SrLa3 (Pm-3m, cubic) | GGA-PBEsol | volume: 37 Å3/atom
CsBiP2Se6 (P21, monoclinic) | r2SCAN+rVV10 | magnetic moment per atom: 0.0 μ_B/atom
NaTlS2 (I4/mcm, tetragonal) | r²SCAN | high-frequency dielectric constant ε_∞: 6.43 | lowest optical phonon frequency: 21 1/cm | highest Γ-point phonon frequency including LO–TO splitting: 316 1/cm | frequency of Na vibrating in phase with its periodic images: 98 1/cm
Na3Al2(PO4)3 (C2/c) | r²SCAN | magnetic moment per atom: 0.0 μ_B/atom
Li2AgIn (F-43m) | GGA-PBEsol | N(E) within ~0.2 eV of E_F: 0.316 states/eV per atom | ⟨v_F⟩: 10.50 10⁵ m/s | G_VRH: 22.04 GPa | aggregate Young's modulus Y (VRH): 58.08 GPa | c11: 63.73 GPa | c12: 47.85 GPa
C14 LuTc2 | r²SCAN | volume: 18 Å3/atom
BaAlGeH (P3m1, trigonal) | PBE0@PBE | calculated energy gap: 1.7 eV
LiMgPdIn (F-43m, cubic) | r²SCAN | ρ_calc: 6.19 g cm⁻³ | energy above the convex hull of competing phases: -26 meV/atom | cohesive energy per atom: 3.02 eV per atom | total DOS at the Fermi energy: 0.31 per eV per atom